## KLi4Cu3Cl12 (Im-3)
r²SCAN results
cell volume V (40 atoms): 809.2 Å³

## BeMgO₂ (#29)
r²SCAN results
conventional cell volume: 268.8 Å³
number of formula units Z: 8
volume per atom: 8.400 Å³